Calculated properties

Al$_4$GeSnO$_{10}$ in Amm2 / HSE06+BSE / n(589 nm) with excitonic effects 1.878
MgGa$_2$O$_4$ (magnesium gallium oxide) in Pnma / HSE06+BSE / n(589 nm) with excitonic effects 2.020 [experimental value: MgGa2O4 (spinel, Fd-3m): refractive index = 1.869 (single crystal, at 800 nm, ellipsometry)]
YAlN2 in P3m1, -1.5% biaxial strain in the (10-10) plane / HSE06+BSE / n(589 nm) with excitonic effects 2.573
RbBaF$_3$ in R3c / HSE06+BSE / n(589 nm) with excitonic effects 1.531
Mg6Se5S in P-62m / HSE06+BSE / n(589 nm) with excitonic effects 2.746
RbCdCl$_2$Br in P4/mmm, +2% [001] uniaxial strain / HSE06+BSE / n(589 nm) with excitonic effects 2.029
ZrGeO$_4$ (zirconium orthogermanate) in Cmmm, ε$_{biax}$ = +0.8% in the (010) plane / HSE06+BSE / n(589 nm) with excitonic effects 2.152
Sr$_2$Sc$_2$O$_5$ in P4/mmm, at the lattice parameters of Sr$_2$Lu$_2$O$_5$ / HSE06+BSE / n(589 nm) with excitonic effects 2.084
Mg$_2$SiO$_4$ (dimagnesium silicate) in P$\bar{3}$m1, uniaxial ε_[11$\bar{2}$0] = +3.6%, ε$_⊥$ = 0 / HSE06+BSE / n(589 nm) with excitonic effects 1.753 [experimental value: unstrained Mg2SiO4 (forsterite): refractive index = 1.67 (at 589 nm, single value for birefringent crystal)]
rock-salt MgSe in Fm-3m, +3.6% uniaxial strain along [001] / HSE06+BSE / n(589 nm) with excitonic effects 2.807 [experimental value: unstrained MgSe (rock salt, Fm-3m): refractive index = 2.44 (at 589 nm)]
BeZn$_2$Te$_3$ in Imm2 / HSE06+BSE / n(589 nm) with excitonic effects 3.232